Calculated properties

We ran DD-RSH-CAM on Cl4 Cu2 Zn1 [P$\bar{4}$2m] (on the lattice of Cu2ZnBr4) and found that its calculated band gap is 5.47 eV. We ran r2SCAN+rVV10 on Al1 N6 Sc2 Y3 [C2/m] and found that its calculated band gap is 0.58 eV. We ran HSE06 hybrid DFT on O5 Tl5 V1 [P1] and found that its calculated band gap is 2.29 eV. We ran r2SCAN+rVV10 on Li2NpSnCl8 [P-1] and found that its calculated band gap is 1.17 eV. When Br6 O10 Pb13 [C2/c] is calculated with HSE06 hybrid DFT, the calculated band gap is 2.94 eV. When AgGaTe2 [I-42d] (at 1 GPa) is calculated with GLLB-SC, the calculated band gap is 0.90 eV. When AgGaTe2 (chalcopyrite, I-42d) at ambient pressure is measured, the band gap is 1.35 eV. We ran HSE06 hybrid DFT on C2 Hf3 N2 Zr1 [P4mm] and found that its calculated band gap is 0.00 eV. When Cs1 In1 Se3 Zn1 [Cmcm] is calculated with HSE06 hybrid DFT, the calculated band gap is 1.90 eV. We ran HSE06 hybrid DFT on Pd7 Pt5 [Cm] and found that its calculated band gap is 0.00 eV. When O8 Si3 Ti1 [P2/m] is calculated with r2SCAN meta-GGA, the calculated band gap is 1.59 eV. We ran HSE03 on Ga1 Mg1 [P$\bar{1}$] and found that its calculated band gap is 0.00 eV. We ran r2SCAN meta-GGA on Ti4NbNi4P4 [I4/m] and found that its calculated band gap is 0.00 eV. When AgCrO4 [Cmcm] is calculated with HSE06 hybrid DFT, the calculated band gap is 1.19 eV. We ran HSE06 hybrid DFT on zinc-blende CdS and found that its calculated band gap is 2.11 eV. When it is measured, the band gap is 2.42 eV (sphalerite, 298 K). We ran PBEsol+DMFT on MoB4 [P63/mmc] and found that its calculated band gap is 0.00 eV. We ran mBJ on Pb3 S4 Sn1 [C2/c] (-1.5% uniaxial strain along [001], other dimensions held) and found that its calculated band gap is 0.64 eV. We ran HSE06+D3 on Au2 O10 Se3 [Cmc2$_{1}$] and found that its calculated band gap is 2.74 eV. When Sr3Al3TaSi2O14 [P321] is calculated with HSE06 hybrid DFT, the calculated band gap is 6.41 eV. When Ru1 Sc1 Zn2 [I4/mmm] is calculated with PBEsol+DMFT, the calculated band gap is 0.00 eV. When 3R-WS$_{2}$ (at 6 GPa) is calculated with rev-vdW-DF2, the calculated band gap is 0.65 eV. As measured, WS2 (3R, R3m) at ambient pressure has an optical gap of 2.07 eV. When C$_{12}$H$_{13}$ClN$_{2}$OS [P$\bar{1}$] is calculated with HSE06 hybrid DFT, the calculated band gap is 4.21 eV. We ran HSE12 on As2 Ba1 Ge1 O8 [C2/m] (+1.6% biaxial strain in the (001) plane) and found that its calculated band gap is 5.34 eV. We ran evGW@r2SCAN on Ba1 O3 Pd1 [P6$_{3}$mc] and found that its calculated band gap is 3.93 eV. We ran HSE06 hybrid DFT on B1 Cl4 K1 O12 S4 [Cc] and found that its calculated band gap is 6.59 eV. When Ag1 O3 Sb1 [P$\bar{1}$] is calculated with r2SCAN meta-GGA, the calculated band gap is 0.58 eV. Experiment gives Ag1 O3 Sb1 (phase not stated) a band gap of 2.3 eV. We ran r2SCANh on As32 Be15 Ga1 Si16 [I$\bar{4}$] and found that its calculated band gap is 0.00 eV. When C$_{30}$H$_{28}$Co$_{2}$N$_{6}$O$_{10}$ [P$\bar{1}$] is calculated with HSE06 hybrid DFT, the calculated band gap is 3.66 eV. When Hg1 S4 Zn3 [Pmn2$_{1}$] is calculated with r2SCANh, the calculated band gap is 2.39 eV. When Co4 Ir1 [Imma] is calculated with r2SCAN meta-GGA, the calculated band gap is 0.00 eV. When Ga1 Li5 Ni4 O12 Ti2 [C2] is calculated with HSE06 hybrid DFT, the calculated band gap is 4.07 eV. When Al1 In3 Sb4 [R$\bar{3}$m] is calculated with DFT (PBEsol), the calculated band gap is 0.00 eV. We ran r2SCAN meta-GGA on Mo8 O23 Sr8 [I4/mmm] and found that its calculated band gap is 0.00 eV.